Computed values

r2SCAN + spin-orbit coupling predicts that Mn2Co4GaAl in #123 has a magnetic anisotropy constant K of 0.028 MJ/m³, a MAE of 0.0027 meV per magnetic atom and a spin-only saturation magnetization μ₀M_s of 1.10 T.

LDA predicts that RbLiCdS2 in #119 has a ΔEf of -1.2 eV per atom.